- CdBeF4 (space group I41/a): r²SCAN unit cell volume 253.7 Å³, number of atoms in the cell 24
- PtFe₃ (space group R-3m): GGA-PBEsol unit cell volume (hexagonal axes, Z = 3) 151.4 Å³
- half-Heusler lithium zinc arsenide: GGA-PBEsol unit cell volume 204.1 Å³, number of atoms in the cell 12, volume per atom 17.01 Å³
- RbY₂₁Ni₁₄Si₁₄Cl₁₄ (space group P-3): r2SCAN+rVV10 unit cell volume (64 atoms) 1496 Å³
- K₂ZrTaN₆ (space group Fm-3m): DFT-LDA unit cell volume (Z = 4) 577.4 Å³
- Ti₇O₈N₃ (space group C2/m): r²SCAN unit cell volume (Z = 2) 386.6 Å³
- Mg4Hf2Zr2Cu3AgIn4 (space group Cmm2): GGA-PBEsol unit cell volume 601.6 Å³, number of atoms in the cell 32, volume per atom 18.80 Å³
- Hg₂AuNbF₆ (space group P-31m): r2SCAN+rVV10 unit cell volume (Z = 1) 153.4 Å³